Computed values

crystal; space group; theory; result
trigonal InB3N2As2; P3m1; HSE06; unit cell volume (8 atoms) 97.94 Å³
orthorhombic Fe10TbSi2; Immm; PBE; "cell volume (26 atoms) 328.1 Å³; volume per atom 12.62 Å³"
PdAg3; Pm-3m; PET-OMAD-S (machine-learned potential); "unit cell volume 64.12 Å³; number of atoms in the cell 4; volume per atom 16.03 Å³"
cubic GaCe3; Pm-3m; r2SCAN; "unit cell volume 103.8 Å³; number of atoms in the cell 4; volume per atom 25.96 Å³"
rhombohedral Ga12RhMg6; R-3; r2SCAN; unit cell volume (hexagonal axes, Z = 3) 1024 Å³
LaScWO6; P312; PET-OMat-S (machine-learned potential); "volume of the unit cell (Z = 1) 128.7 Å³; volume per atom 14.30 Å³"
monoclinic Zn6Cd3MgS10; Pm; PBEsol; "volume of the unit cell 423.0 Å³; number of formula units Z 1"
cubic Co3FeN4; P-43m; LDA; "unit-cell volume 72.20 Å³; number of formula units Z 1; volume per atom 9.025 Å³"
rhombohedral ordered Ga0.5Al0.5N; R-3m; PET-OMAD-S (machine-learned potential); cell volume (hexagonal axes, 12 atoms) 106.2 Å³
monoclinic ordered Sb2S2.5Te0.5; C2/m; PBEsol; conventional cell volume (20 atoms) 659.6 Å³
CsPHS3; Cm; r²SCAN+rVV10; cell volume V (Z = 4) 597.4 Å³
monoclinic NbYO4; P2_1/c; PET-OMAD-S (machine-learned potential); volume of the conventional unit cell (Z = 2) 155.7 Å³
rhombohedral Sn2AlLiO6; R3; PBEsol; "cell volume V (hexagonal axes) 318.2 Å³; number of formula units Z 3"
orthorhombic Al2PAs; Pmn2_1; PET-OMAD-S (machine-learned potential); "unit cell volume 173.0 Å³; number of formula units Z 2"
trigonal GdBaO6I; P312; SevenNet-0 (machine-learned potential); unit cell volume (9 atoms) 158.4 Å³
orthorhombic ordered Rb0.5K0.5Sr0.75Ca0.25As; Fmm2; r²SCAN+D3(BJ); conventional cell volume (48 atoms) 1773 Å³
La2P4O8BrCl; I4/mmm; r2SCAN; "unit cell volume 454.5 Å³; number of formula units Z 2; volume per atom 14.20 Å³"
rhombohedral CrSc3O6; R-3; revTPSS; "unit cell volume (hexagonal axes) 684.6 Å³; number of formula units Z 6; volume per atom 11.41 Å³"
trigonal BeYI; P-3m1; r²SCAN+rVV10; volume of the unit cell (Z = 2) 157.0 Å³
cubic CrMoV2; Fm-3m; AM05; "volume of the unit cell (Z = 4) 208.4 Å³; volume per atom 13.03 Å³"
tetragonal SnIn2Pr; P4/mmm; r2SCAN; "unit-cell volume (4 atoms) 106.4 Å³; volume per atom 26.59 Å³"
orthorhombic SnPbCsF5; Fmmm; LDA; "conventional cell volume 1184 Å³; number of atoms in the cell 64"
alpha-BiB3O6; C2; r2SCAN; unit cell volume (20 atoms) 227.2 Å³
monoclinic TcFr3O3; P2_1/m; r²SCAN+rVV10; "volume of the conventional unit cell (Z = 2) 387.5 Å³; volume per atom 27.68 Å³"